{"formula": "Cs₂AgAuBr₂Cl₄", "sg": "I4/mmm, #139", "xc": "r2SCAN+rVV10", "unit cell volume (Z = 2) [Å³]": 601.6}
{"formula": "Rb2NaInI2Cl2", "sg": "P2/m", "xc": "HSE06", "cell volume [Å³]": 318.0, "number of atoms in the cell": 8}
{"formula": "PdSe", "sg": "P4₂/m, #84", "xc": "r²SCAN", "volume of the conventional unit cell (Z = 8) [Å³]": 320.8}
{"formula": "K₂PdF₃I", "sg": "Amm2, #38", "xc": "HSE06", "cell volume V (Z = 2) [Å³]": 313.1}
{"formula": "LiH", "sg": "Fm-3m", "xc": "PBE+D3(BJ)", "volume of the unit cell [Å³]": 58.55, "number of formula units Z": 4, "volume per atom [Å³]": 7.319}
{"formula": "Ir2AlSi", "sg": "Fm-3m", "xc": "PBEsol", "unit cell volume (Z = 4) [Å³]": 212.4}
{"formula": "Ba₄BiTe₂Br", "sg": "I4/mmm, #139", "xc": "PBEsol+D3", "conventional cell volume [Å³]": 650.1, "number of formula units Z": 2}
{"formula": "CuIn₃Sb₂Te₂", "sg": "P-4m2, #115", "xc": "r2SCAN+rVV10", "unit cell volume (Z = 1) [Å³]": 258.6}
{"formula": "Sc₃AlN", "sg": "Pm-3m, #221", "xc": "PET-OMat-S (machine-learned potential)", "cell volume [Å³]": 86.27, "number of atoms in the cell": 5}
{"formula": "InBAs2", "sg": "P-4m2", "xc": "PBE", "unit cell volume [Å³]": 83.48, "number of formula units Z": 1}
{"formula": "Ba₂TiSnO₆", "sg": "P4/mmm, #123", "xc": "PBE", "volume of the unit cell (10 atoms) [Å³]": 138.2}
{"formula": "Ni₂AsBi", "sg": "P-6m2, #187", "xc": "r²SCAN", "volume of the conventional unit cell (Z = 1) [Å³]": 66.87, "volume per atom [Å³]": 16.72}
{"formula": "Rb2Nb2OSe5", "sg": "P21", "xc": "r2SCAN+rVV10", "cell volume V (Z = 2) [Å³]": 587.6}
{"formula": "Al", "xc": "TM", "unit cell volume [Å³]": 62.99, "number of atoms in the cell": 4}
{"formula": "ScAsS", "sg": "P4/nmm, #129", "xc": "r²SCAN", "conventional cell volume [Å³]": 109.2, "number of formula units Z": 2, "volume per atom [Å³]": 18.20}
{"formula": "ThCoH₄", "sg": "P2₁/m, #11", "xc": "r²SCAN", "conventional cell volume (12 atoms) [Å³]": 112.0}
{"formula": "MgZnSnO₄", "sg": "P4₁22, #91", "xc": "r2SCAN+rVV10", "unit cell volume (28 atoms) [Å³]": 318.1, "volume per atom [Å³]": 11.36}
{"formula": "Li2CdSnTe2Se2", "sg": "Fmm2", "xc": "r²SCAN", "volume of the conventional unit cell [Å³]": 940.6, "number of formula units Z": 4}
{"formula": "ordered Ga₀.₇₅Al₀.₂₅P₀.₅Sb₀.₅", "sg": "Amm2, #38", "xc": "r²SCAN", "unit cell volume [Å³]": 390.4, "number of atoms in the cell": 16}
{"formula": "Na₃V₆N₁₁", "sg": "P4bm, #100", "xc": "PET-MAD-S 1.6 (machine-learned potential)", "volume of the unit cell (40 atoms) [Å³]": 567.5}
{"formula": "Sc₄RuAg₂Ga", "sg": "R-3m, #166", "xc": "PBEsol", "unit cell volume (hexagonal axes, 24 atoms) [Å³]": 435.3}
{"formula": "Mg₅Zn", "sg": "P-6m2, #187", "xc": "mBEEF", "unit-cell volume [Å³]": 125.2, "number of formula units Z": 1}
{"formula": "ordered Cs₀.₅Na₀.₅H", "sg": "P4/mmm, #123", "xc": "r²SCAN", "conventional cell volume [Å³]": 95.92, "number of atoms in the cell": 4}
{"formula": "Y6Cu2C", "sg": "P21/c", "xc": "r²SCAN", "volume of the unit cell (18 atoms) [Å³]": 443.9, "volume per atom [Å³]": 24.66}
{"formula": "Sn₂OF₂", "sg": "P2₁/m, #11", "xc": "r2SCAN+rVV10", "unit cell volume [Å³]": 163.0, "number of formula units Z": 2}
{"formula": "AgCuAl", "sg": "I4mm, #107", "xc": "PET-OMAD-S (machine-learned potential)", "unit cell volume [Å³]": 84.65, "number of formula units Z": 2}
{"formula": "YNiPb₂", "sg": "Cmcm, #63", "xc": "SG4", "unit cell volume [Å³]": 375.9, "number of atoms in the cell": 16}
{"formula": "Cs2SrMnBr6", "sg": "P-3m1", "xc": "r2SCAN+rVV10", "unit cell volume [Å³]": 363.5, "number of atoms in the cell": 10}
{"formula": "Pb₂Bi₂Cu₂O₄TeSe", "sg": "P4/nmm, #129", "xc": "r2SCAN+rVV10", "cell volume V [Å³]": 447.8, "number of atoms in the cell": 24}
{"formula": "Zn₂SnGeN₄", "sg": "Pmn2₁, #31", "xc": "r²SCAN", "unit-cell volume [Å³]": 198.0, "number of formula units Z": 2}
{"formula": "KCuGaF₆", "sg": "C2, #5", "xc": "BEEF-vdW", "volume of the conventional unit cell (18 atoms) [Å³]": 290.4, "volume per atom [Å³]": 16.14}
{"formula": "wurtzite MgS", "sg": "P63mc", "xc": "PBE", "cell volume [Å³]": 92.15, "number of formula units Z": 2}